chalcopyrite CdSiAs2 in I-42d, light: 638, lifetime: 1, gap: HSE06, bands: semilocal by a photovoltaic cell's simulation (drift-diffusion, with HSE06's gap and AMSET on r2SCAN's bands) => power conversion efficiency under 638 nm laser illumination 42.9 %, Voc (638 nm laser) 1.02 V, zero-bias spectral responsivity (SR) at a laser wavelength of 638 nm 509 mA/W, J–V curve fill factor at a laser wavelength of 638 nm 83 %